DFT results

When a neutral Te vacancy (site 1 of 2) in ScSb3Se4Te2 [P1] (30-atom cell) is calculated with r2SCAN+D3(BJ), the average outward movement of the atoms coordinating the defect site is -0.161 angstrom and the maximum host-atom displacement Δr_max is 0.465 angstrom.
We ran r2SCAN+rVV10 on neutral Se on the Mo site (next to 2 S, 2 Se and 2 Te) in Mo4SSe3Te4 [P1] (24-atom cell) and found that its average outward movement of the atoms coordinating the defect site is 0.127 angstrom and its maximum host-atom displacement Δr_max is 0.289 angstrom.